Task: estimate the r2SCAN and r2SCAN+rVV10 result for MgIn2Te4 (magnesium indium telluride) (P-42m, #111) (remark: signs depend on the cell's orientation).
Answer: electronic part of the linear electro-optic coefficient r41 -4.78 pm/V and electronic part of the linear electro-optic coefficient r63 -4.62 pm/V

Q: What does r2SCAN give for chalcopyrite zinc germanium nitride (remark: signs depend on the cell's orientation)?
A: The electronic part of the linear electro-optic coefficient r63 is -0.71 pm/V and the electronic part of the linear electro-optic coefficient r41 is -0.70 pm/V.

Q: What does r2SCAN give for sulvanite-type copper tantalum sulfide (P-43m, #215) (remark: signs depend on the cell's orientation)?
A: The electronic part of the linear electro-optic coefficient r41 is 0.79 pm/V.

Q: What does r2SCAN and r2SCAN+rVV10 give for BiBa4SbO (I4mm, #107) (remark: signs depend on the cell's orientation)?
A: The electronic part of the linear electro-optic coefficient r33 is -3.07 pm/V, the electronic part of the linear electro-optic coefficient r51 is 0.91 pm/V and the electronic part of the linear electro-optic coefficient r13 is 0.86 pm/V.

Q: What does r2SCAN and r2SCAN+rVV10 give for r-boron nitride (R3m, #160) (remark: signs depend on the cell's orientation)?
A: The electronic part of the linear electro-optic coefficient r22 is -2.84 pm/V, the electronic part of the linear electro-optic coefficient r33 is -1.93 pm/V, the electronic part of the linear electro-optic coefficient r51 is 0.16 pm/V and the electronic part of the linear electro-optic coefficient r13 is 0.09 pm/V.

Task: estimate the r2SCAN result for La(HCO2)3 (lanthanum formate) (R3m, #160) (remark: signs depend on the cell's orientation).
Answer: electronic part of the linear electro-optic coefficient r22 -1.01 pm/V, electronic part of the linear electro-optic coefficient r51 0.05 pm/V, electronic part of the linear electro-optic coefficient r33 0.37 pm/V and electronic part of the linear electro-optic coefficient r13 0.05 pm/V

Q: What does r2SCAN give for Ag3WO3F3 (R3) (remark: signs depend on the cell's orientation)?
A: The electronic part of the linear electro-optic coefficient r33 is 1.44 pm/V, the electronic part of the linear electro-optic coefficient r51 is -1.15 pm/V, the electronic part of the linear electro-optic coefficient r22 is 0.74 pm/V, the electronic part of the linear electro-optic coefficient r13 is -0.94 pm/V, the electronic part of the linear electro-optic coefficient r11 is -0.62 pm/V and the electronic part of the linear electro-optic coefficient r41 is 0.00 pm/V.

Q: What does r2SCAN give for CaP (calcium monophosphide) (P-62m, #189) (remark: signs depend on the cell's orientation)?
A: The electronic part of the linear electro-optic coefficient r11 is 0.36 pm/V.

Q: What does r2SCAN and r2SCAN+rVV10 give for minyulite (KAl2(PO4)2F·4H2O) (remark: signs depend on the cell's orientation)?
A: The electronic part of the linear electro-optic coefficient r42 is -0.37 pm/V, the electronic part of the linear electro-optic coefficient r51 is -0.28 pm/V, the electronic part of the linear electro-optic coefficient r13 is -0.27 pm/V, the electronic part of the linear electro-optic coefficient r23 is -0.37 pm/V and the electronic part of the linear electro-optic coefficient r33 is 0.08 pm/V.

Q: What does r2SCAN and r2SCAN+rVV10 give for InCuSiTe4 (I-4, #82) (remark: signs depend on the cell's orientation)?
A: The electronic part of the linear electro-optic coefficient r41 is -3.91 pm/V, the electronic part of the linear electro-optic coefficient r63 is -3.92 pm/V, the electronic part of the linear electro-optic coefficient r51 is -2.53 pm/V and the electronic part of the linear electro-optic coefficient r13 is -2.53 pm/V.

Q: What does r2SCAN give for PtTiSi (F-43m, #216) (remark: signs depend on the cell's orientation)?
A: The electronic part of the linear electro-optic coefficient r41 is -0.43 pm/V.

Q: What does r2SCAN and r2SCAN+rVV10 give for AgCN (silver cyanide) (R3m, #160) (remark: signs depend on the cell's orientation)?
A: The electronic part of the linear electro-optic coefficient r22 is 0.24 pm/V, the electronic part of the linear electro-optic coefficient r51 is -0.23 pm/V, the electronic part of the linear electro-optic coefficient r33 is -0.18 pm/V and the electronic part of the linear electro-optic coefficient r13 is -0.34 pm/V.